Calculated properties

MoTa2W3 (P2/m, #10); PBEsol+DMFT; electronic specific heat coefficient C_el/T: 7.080 mJ/(mol K²)
Ti3In, slab cut parallel to the (10-10) plane, with a thickness of about 10 Å; PBEsol+DMFT (remark: doubtful: the cells may differ in a second way, such as a distortion that only some of them made, so their differences needn't come from the stated change); electronic specific heat coefficient C_el/T: 18.992 mJ/(mol K²)
TiCu3Al2 (P63/mmc, #194); PBEsol+DMFT; electronic specific heat coefficient C_el/T: 9.048 mJ/(mol K²)
ZrTiZnIn (P4mm, #99); PBEsol+DMFT; electronic specific heat coefficient C_el/T: 10.848 mJ/(mol K²)
Co3Ni7 (C2/m, #12); PBEsol+DMFT; electronic specific heat coefficient C_el/T: 218.5 mJ/(mol K²)
MnAlSi (P4/nmm, #129); PBEsol+DMFT; electronic specific heat coefficient C_el/T: 39.81 mJ/(mol K²)
Ca2CoRh3 (R-3m, #166); PBEsol+DMFT; electronic specific heat coefficient C_el/T: 55.968 mJ/(mol K²)
BaPd2InGe (P4/nmm, #129), (100) surface, 6.7 Å thick layer; PBEsol+DMFT; electronic specific heat coefficient C_el/T: 6.180 mJ/(mol K²)
Mn2FeAl2B2 (Cmmm, #65); PBEsol+DMFT; electronic specific heat coefficient C_el/T: 15.400 mJ/(mol K²)
YTiB4 (Pmmm), 1 + 1 superlattice; PBEsol+DMFT; electronic specific heat coefficient C_el/T: 3.834 mJ/(mol K²)
V4N3 (I4/mmm, #139); PBEsol+DMFT; electronic specific heat coefficient C_el/T: 16.779 mJ/(mol K²)
titanium nitride (TiN) (I4/mmm, #139); PBEsol+DMFT; electronic specific heat coefficient C_el/T: 2.348 mJ/(mol K²) [measured: TiN (Fm-3m): Sommerfeld coefficient 2.5 mJ/(mol K²) (low-temperature specific heat)]
Co3Ni2 (R-3m); PBEsol+DMFT; electronic specific heat coefficient C_el/T: 69.70 mJ/(mol K²)
Ba3La6Co2Cu (P-31m, #162); PBEsol+DMFT; electronic specific heat coefficient C_el/T: 30.85 mJ/(mol K²)
Co3CuIn2 (P3m1, #156), under an applied pressure of 4.5 GPa; PBEsol+DMFT; electronic specific heat coefficient C_el/T: 70.20 mJ/(mol K²)
MgRuCo2C (P4/mmm, #123), biaxially strained by +1.5% in the (001) plane; PBEsol+DMFT; electronic specific heat coefficient C_el/T: 34.115 mJ/(mol K²)
La2RhSe (P4/mmm, #123); PBEsol+DMFT; electronic specific heat coefficient C_el/T: 7.612 mJ/(mol K²)
V6W (R-3, #148); PBEsol+DMFT; electronic specific heat coefficient C_el/T: 29.442 mJ/(mol K²)
V6ON5 (I4/mmm, #139); PBEsol+DMFT; electronic specific heat coefficient C_el/T: 35.47 mJ/(mol K²)
Pd4Se (P-421c, #114); PBEsol+DMFT; electronic specific heat coefficient C_el/T: 5.855 mJ/(mol K²)
Co2NiPt7Cu6 (P1, #1); PBEsol+DMFT; electronic specific heat coefficient C_el/T: 130.58 mJ/(mol K²)
HfNb2VN4 (P3m1, #156), (11-20) surface, 4.4 Å thick layer; PBEsol+DMFT; electronic specific heat coefficient C_el/T: 17.136 mJ/(mol K²)
TaNb2SiC4 (P3m1, #156); PBEsol+DMFT; electronic specific heat coefficient C_el/T: 10.216 mJ/(mol K²)
NiPd3 (P4/nmm, #129); PBEsol+DMFT; electronic specific heat coefficient C_el/T: 40.36 mJ/(mol K²)